DFT results

InMg₂Y₂ (R3̄m); r²SCAN; energy above the convex hull: 87 meV/atom; E_coh: 3.08 eV/atom; DOS at the Fermi level: 0.93 per eV per atom; band-structure Sommerfeld coefficient γ_band: 10.95 mJ/(mol K²); mass density: 4.22 g/cm^3
AgBa₆Pd₂ (P3̄1m); r²SCAN; energy above the convex hull: 17 meV/atom; E_coh: 2.94 eV/atom; DOS at the Fermi level: 0.58 per eV per atom; band-structure Sommerfeld coefficient γ_band: 12.24 mJ/(mol K²); mass density: 4.48 g/cm^3
Au₂CuMg₈ (Immm); r²SCAN; energy above the convex hull: 64 meV/atom; E_coh: 2.50 eV/atom; DOS at the Fermi level: 0.32 per eV per atom; band-structure Sommerfeld coefficient γ_band: 8.1 mJ/(mol K²); mass density: 5.15 g/cm^3; formation energy per atom including spin-orbit coupling: -0.291 eV/atom
CMnSr (P4/nmm); r²SCAN+rVV10; energy above the convex hull: 47 meV/atom; E_coh: 4.44 eV/atom; DOS at the Fermi level: 0.24 per eV per atom; band-structure Sommerfeld coefficient γ_band: 1.68 mJ/(mol K²); mass density: 4.70 g/cm^3
AgAu₅Nb₄ (P4/mmm); r²SCAN; energy above the convex hull: 37 meV/atom; E_coh: 4.70 eV/atom; DOS at the Fermi level: 0.62 per eV per atom; band-structure Sommerfeld coefficient γ_band: 14.7 mJ/(mol K²); mass density: 13.98 g/cm^3; formation energy per atom including spin-orbit coupling: -0.158 eV/atom
Cr₂Ir₉Mn (P1̄); r²SCAN; energy above the convex hull: 96 meV/atom; E_coh: 6.35 eV/atom; DOS at the Fermi level: 0.77 per eV per atom; band-structure Sommerfeld coefficient γ_band: 21.8 mJ/(mol K²); mass density: 18.79 g/cm^3; formation energy per atom including spin-orbit coupling: -0.158 eV/atom
AgIBr5 (P-1); r²SCAN+rVV10; energy above the convex hull: 46 meV/atom; E_coh: 1.83 eV/atom; DOS at the Fermi level: 0.16 per eV per atom; band-structure Sommerfeld coefficient γ_band: 2.59 mJ/(mol K²); mass density: 4.44 g/cm^3; formation energy per atom including spin-orbit coupling: -0.111 eV/atom
As₄La₂MnPt₃ (P4̄m2); r²SCAN; energy above the convex hull: 128 meV/atom; E_coh: 4.97 eV/atom; DOS at the Fermi level: 0.34 per eV per atom; band-structure Sommerfeld coefficient γ_band: 8.1 mJ/(mol K²); mass density: 10.18 g/cm^3; formation energy per atom including spin-orbit coupling: -0.996 eV/atom